First-principles data

MoFe3 (P63/mmc) was studied in PET-OMat-S (machine-learned potential), where its unit cell volume (8 atoms) equals 93.91 Å³ and its volume per atom equals 11.74 Å³. In3Ir2Nb3 (P-62m) was studied in r²SCAN, where its unit-cell volume equals 146.6 Å³ and its number of atoms in the cell equals 8. Within GGA-PBEsol, ordered In0.5Al0.25Ga0.25P0.5As0.5 (Fmm2) is found to have a unit-cell volume (32 atoms) of 766.9 Å³. ordered Zr0.5Ti0.5Ni2Al (P4/mmm) was studied in PET-OMat-S (machine-learned potential), where its volume of the unit cell (8 atoms) equals 108.1 Å³. Within r²SCAN, FeThLa2Sb6 (C2) is found to have a conventional cell volume (Z = 4) of 1161 Å³. Within HSE03, YB (Cmcm) is found to have a cell volume V (Z = 4) of 146.9 Å³. Within GGA-PBEsol, AlB2PAs2 (P3m1) is found to have a unit-cell volume of 94.53 Å³ and a number of formula units Z of 1. Within GGA-PBEsol, PbBaSrF6 (P3m1) is found to have a volume of the conventional unit cell (9 atoms) of 156.8 Å³. Ru2Ba12O15 (C2/m) was studied in r²SCAN, where its unit cell volume (58 atoms) equals 1115 Å³. Within r²SCAN, LaWO4Br (C2/m) is found to have a volume of the unit cell of 565.9 Å³, a number of formula units Z of 4 and a volume per atom of 20.21 Å³. Cs3NaCoH6 (R-3m) was studied in r²SCAN, where its volume of the unit cell (hexagonal axes) equals 778.8 Å³ and its number of formula units Z equals 3. Within r²SCAN, Mo3Ti4Hf (R-3m) is found to have a volume of the conventional unit cell (hexagonal axes) of 404.4 Å³, a number of atoms in the cell of 24 and a volume per atom of 16.85 Å³. Within HSE06, Cd2MgS3 (Immm) is found to have a unit cell volume (12 atoms) of 233.3 Å³. Within MS2, LaN (F-43m) is found to have a unit cell volume of 172.7 Å³, a number of formula units Z of 4 and a volume per atom of 21.59 Å³. Within HSE06, TlNiTe (C2/m) is found to have a cell volume (Z = 4) of 309.2 Å³. Within r²SCAN+rVV10, HfTlKTe3 (P21/m) is found to have a cell volume (12 atoms) of 402.4 Å³. GaYGe (P3m1) was studied in r²SCAN, where its volume of the unit cell (Z = 1) equals 63.07 Å³. Ga2In5As3Sb4 (R3m) was studied in AM05, where its cell volume V (hexagonal axes) equals 1298 Å³ and its number of atoms in the cell equals 42. Hf2SSe3 (P3m1) was studied in PBE+D3(BJ), where its unit cell volume equals 282.2 Å³ and its number of formula units Z equals 2. Within r²SCAN, RbSb2 (C2/m) is found to have a cell volume of 498.0 Å³ and a number of formula units Z of 4. CdRb3H5 (I4/mcm) was studied in r²SCAN, where its unit cell volume (Z = 4) equals 769.0 Å³. B4 MgS was studied in MACE-MPA-0 (machine-learned potential), where its conventional cell volume equals 92.77 Å³, its number of formula units Z equals 2 and its volume per atom equals 23.19 Å³. Within GGA-PBEsol, Mg4Zn4S5Se3 (R3m) is found to have a cell volume V (hexagonal axes) of 1058 Å³ and a number of formula units Z of 3. GaMnCuSe3 (P1) was studied in GGA-PBEsol, where its unit-cell volume (Z = 1) equals 134.1 Å³.